DFT results

Task: estimate the r2SCAN result for monoclinic Na3FeO3 (space group Cc, #9).
Answer: T_ord (mean field) 680 K, paramagnetic Curie–Weiss temperature -665 K and bandwidth of the spin-wave dispersion 74 meV

Task: estimate the r2SCAN result for orthorhombic Sr2MnSnSe5 (space group Cmc21, #36).
Answer: T_ord (mean field) 134 K and paramagnetic Curie–Weiss temperature -152 K